Computed values

At the SOGGA level, monoclinic NbSTe [Cm, no. 8] (under an applied pressure of 1.5 GPa) (remark: doubtful: the average over energy may be far from the value at the Fermi level itself, and can even change the other way) shows a density of states within about 0.4 eV of the Fermi energy of 0.715 states/eV per atom.
According to DFT-r2SCAN, rhombohedral Sc4AuCuAgCd [R3m, no. 160] (m/n superlattice, m = 1, n = 1) has a density of states within about 0.4 eV of the Fermi energy of 0.752 states/eV per atom.
According to rVV10, trigonal Ta2Mo2Se5Te3 [P3m1, no. 156] has a density of states within about 0.4 eV of the Fermi energy of 0.437 states/eV per atom and a max. atomic spin moment ms of 0.000 μB.
According to DFT-PBEsol, neutral V_Fe in cubic Fe2Pd [Fd-3m, no. 227] (24-atom supercell) has a density of states within about 0.4 eV of the Fermi energy of 0.864 states/eV per atom, a spin polarization P close to the Fermi level of -15.63 %, a net spin magnetization integrated over the cell of 39.26 μB and a max. atomic spin moment ms of 2.537 μB.
At the DFT-PBEsol level, Cr2Ti3NbN6 [P3m1] (remark: doubtful: the cell isn't fully relaxed) shows a density of states within about 0.4 eV of the Fermi energy of 0.468 states/eV per atom, a spin polarization P close to the Fermi level of 9.49 % and a max. atomic spin moment ms of 2.009 μB.
According to DFT (LDA), Sn substituting for Si (6-fold site) in ZrNi6Si4 [P-6m2] (1 in 12) has a density of states within about 0.4 eV of the Fermi energy of 0.515 states/eV per atom.
At the r²SCAN+rVV10 level, orthorhombic NbRhAs2 [Pnma, no. 62] shows a density of states within about 0.4 eV of the Fermi energy of 0.457 states/eV per atom.
According to DFT-PBEsol, MnFe9CoPt [I4/mmm] (I4/mmm order with 0% unlike pairs) has a density of states within about 0.4 eV of the Fermi energy of 1.003 states/eV per atom, a spin polarization P close to the Fermi level of 3.84 %, a max. atomic spin moment ms of 2.518 μB and a total-energy difference E − E(ordered P4mm) of -1.585 meV/atom.